Computed values

compound	space group	case	functional	result
TlCdMoF7	Cmcm, No. 63	-	DFT-HSE06	sizes of the largest moments within atomic spheres (Mo) 1.14 μB
Cu4AuGa2	Immm, No. 71	-	DFT-r2SCAN	unscreened plasma energy of free electrons 7.69 eV; least unscreened plasma energy over polarisations 6.71 eV; lowest plasmon 13.61 eV; plasmonic quality −ε1/ε2 at 633 nm 0.98; sunlight absorbed by an opaque piece 24 %; daylight through a 10 nm film 28 %
Cs12Ag5BiCuTa5Te20Se4	F222	(011) surface	r2SCAN+rVV10	surface energy 0.24 J/m2
Rb2ZrTe3	P21/c, No. 14	-	r2SCAN+rVV10	shear modulus 7 GPa; Young's modulus 18 GPa